| Compound | Symmetry | System | Method | Remark | Total (electronic + ionic) dielectric constant | experiment |
|---|---|---|---|---|---|---|
| rhombohedral CoLa<sub>2</sub>Ba<sub>2</sub>Te<sub>2</sub>O<sub>12</sub> | R-3 | - | r2SCAN+U and HSE06 | - | 17 | - |
| monoclinic MoHgO<sub>4</sub> | C2/c | - | PBEsol | - | 13 | - |
| hexagonal MoSe<sub>2</sub> | P-6m2 | - | r2SCAN and r2SCAN+rVV10 | - | 13 | MoSe2 (P63/mmc): static permittivity 20 (in the basal plane) |
| Mg2PN3 | Cmc21 | -1% biaxial strain in the (100) plane | PBEsol | - | 10 | - |
| cubic AgBSi<sub>4</sub>N<sub>4</sub> | P-43m | - | PBEsol | doubtful | 11 | - |
| KRbTl2O2 | Cm | -1.6% biaxial strain in the (010) plane | r2SCAN | - | 10 | - |
| tetragonal MgCsRbCl<sub>4</sub> | I4mm | - | r2SCAN | - | 7 | - |
| monoclinic CaSF | C2/m | - | PBEsol | doubtful: it relaxed to a cell whose proportions differ from the given one's by over 8% | 9 | - |
| monoclinic ScCsS<sub>2</sub> | C2/c | - | r2SCAN | - | 8 | - |
| tetragonal VErO<sub>4</sub> | I4<sub>1</sub>/a | - | r2SCAN | - | 16 | - |
| BaAl2Sb2O7 | R32 | - | r2SCAN | - | 8 | - |
| rhombohedral WGd<sub>6</sub>O<sub>12</sub> | R-3 | - | PBEsol+U | - | 24 | - |
| CsLuCdBr6 | P312 | - | PBEsol | - | 7 | - |
| hexagonal SnAuLa<sub>3</sub>S<sub>7</sub> | P6<sub>3</sub> | - | r2SCAN | - | 17 | - |
| hexagonal Pa<sub>2</sub>CuAgN<sub>4</sub> | P-6m2 | - | HSE06 | - | 17 | - |
| trigonal Sc<sub>2</sub>CF<sub>2</sub> | P-3m1 | - | r2SCAN and r2SCAN+rVV10 | - | 24 | - |